We ran r2SCAN+U and HSE06 on hexagonal Zn2Mn3O8 (space group #186) (remark: signs depend on the cell's orientation) and found that its piezo coefficient d15 is 0.3 pC/N, its piezo coefficient d31 is 0.5 pC/N and its piezo coefficient d33 is 0.1 pC/N.

When hexagonal Tb2PbN (space group #194) is calculated with phonons alone in r2SCAN, at 300 K, the electron mean free path λ at room temperature (r2SCAN) is 9.3 nm.

We ran r2SCAN on CaAl2SiS6 (space group Cccm) and found that its mass per unit volume is 2.26 g/cm³, its E_hull (compound itself excluded from the hull) is 35 meV per atom and its atomization energy per atom is 4.51 eV/atom.

We ran r2SCAN on the (100) orthorhombic Al2Mo3O12 surface (space group #60) (terminated by O over O and MoO) and found that its outward relaxation of surface O atoms relative to the slab center is -0.07 Å.

When the (110) surface of TaCoAl2 (space group P4/mmm) (12.0 Å film) is calculated with LDA, the net spin moment is 0.1 μB per atom.

We ran r2SCAN on BaGa2As2O7 (space group R32) and found that its mean atoms-in-molecules (AIM) charge on Ba is 1.71 e, its mean atoms-in-molecules (AIM) charge on Ga is 1.96 e, its mean atoms-in-molecules (AIM) charge on As is 1.76 e and its mean atoms-in-molecules (AIM) charge on O is -1.31 e.

When orthorhombic RbAuUTe3 (space group #63) is calculated with r2SCAN+rVV10 shifted to the HSE06 gap, the calculated excess of the optical onset over the energy gap is 0.43 eV, the α_direct at λ = 589 nm is 6.4 per μm and the ideal solar cell efficiency for a 0.5 μm thick absorber with direct absorption only is 20.2 %.

We ran r2SCAN on orthorhombic Sc4SbS3 (space group #25) and found that its bulk modulus B is 89 GPa.

We ran r2SCAN on cubic Sc12Co6Pt (space group #204) and found that its calculated bandgap is 0.0 eV.

When hexagonal Na3Ba2B6O12F (space group #176) is calculated with r2SCAN shifted to the HSE06 gap, the refractive index at 589 nm (E ⊥ c) is 1.63 and the refractive index along the c axis at 589 nm is 1.55.

When orthorhombic MnGa2WO8 (space group #65) is calculated with r2SCAN+U, the Ga quadrupolar coupling constant CQ (absolute value) is 33.7 MHz, the position of the highest-frequency peak in the gallium NQR spectrum is 17.0 MHz, the principal component of the electric field gradient at the tungsten site is 21.3 ×10²¹ V/m² and the EFG asymmetry parameter η at the W site is 0.12.

We ran r2SCAN on Zr3NbC2N2 (space group R-3m) and found that its real permittivity ε′ at 633 nm is -5.6 and its ε2 at 633 nm is 3.1.

When tetragonal KTlCl4 (space group #88) is calculated with HSE06+BSE, the binding energy of the first direct exciton is 1.456 eV and the spectral position of the lowest-energy bright exciton is 2.228 eV.

When substitutional P on the Se site (P_{Se}) (site 6 of 9) in triclinic Ti2Sn3SSe9 (space group #1) (substituted fraction x = 1/18) is calculated with r2SCAN+D3(BJ), the density of states within about 0.4 eV of the Fermi energy is 0.387 states/eV per atom.

We ran r2SCAN+rVV10 shifted to the HSE06 gap on orthorhombic Sr2SnS4 (space group #62) and found that its refractive index na at 589 nm is 2.12, its refractive index for 589 nm light polarised parallel to the b-axis is 2.12 and its refractive index along the c axis at 589 nm is 2.19.

When B3N2P (space group I-4m2) (at 6 GPa) is calculated with SCAN, the calculated bandgap is 1.6 eV.